Co(0001) on SrMoO4(112) (scheelite structure); r2SCAN+rVV10 with HSE06 band edges; barrier height Φ_Bn: 1.06 eV